First-principles data

compound & space group & method & result \\
\hline
HfW3Se8 & P1 & GFN1-xTB (tight binding) & cell volume V (12 atoms) 243.4 Å³ \\
Ir$_4$Ta$_2$ScYSbP$_3$ & Pm & DFT-HSE06 & conventional cell volume (Z = 1) 221.1 Å³ \\
ordered Sn$_{0.125}$Si$_{0.875}$ & R3m & DFT-PBEsol & cell volume (hexagonal axes, 24 atoms) 518.8 Å³ \\
TaHfO$_4$ & I4$_1$/a & DFT-PBE & unit-cell volume 268.2 Å³; number of formula units Z 4 \\
rock-salt YSb & Fm$\bar{3}$m & MACE-MPA-0 (machine-learned potential) & unit cell volume (8 atoms) 240.6 Å³; volume per atom 30.07 Å³ \\
InBAs2 & P-4m2 & MACE-MPA-0 (machine-learned potential) & unit-cell volume (4 atoms) 83.61 Å³ \\
CdLaCsN$_2$ & Cmc2$_1$ & DFT-PBEsol & unit-cell volume (Z = 4) 415.9 Å³ \\
Ni$_2$SbPO$_8$ & Imm2 & DFT-HSE06 & cell volume (Z = 2) 228.3 Å³ \\
HfSc$_2$Se$_4$ & Cmmm & SevenNet-0 (machine-learned potential) & cell volume V 317.3 Å³; number of formula units Z 2 \\
AlBiSe$_3$ & Ama2 & HSE06+D3 & unit cell volume (20 atoms) 548.8 Å³ \\
Nb$_8$NiY$_7$O$_{32}$ & P1 & r2SCANh & volume of the unit cell (48 atoms) 581.3 Å³ \\
Pb3Zr2SnO9 & Cm & MACE-MPA-0 (machine-learned potential) & unit cell volume (Z = 2) 449.9 Å³; volume per atom 15.00 Å³ \\
CuScS$_2$ & R$\bar{3}$m & DFT (LDA) & unit cell volume (hexagonal axes, 12 atoms) 244.9 Å³ \\
Lu$_3$N$_2$ & P$\bar{3}$m1 & DFT-PBEsol & volume of the conventional unit cell 80.21 Å³; number of atoms in the cell 5 \\
Sn$_2$SeTe & Pmn2$_1$ & vdW-DF-cx & conventional cell volume 236.7 Å³; number of formula units Z 2 \\
Ca2SbCl & I41/amd & r2SCAN+rVV10 & unit cell volume (16 atoms) 466.2 Å³ \\